First-principles data

With LDA, we obtain for Ag₄BrCl₂I (Aem2, No. 39) (remark: doubtful: it includes the strain energy of another functional's geometry) a ΔE relative to the I4̄ configuration of 0.611 meV/atom.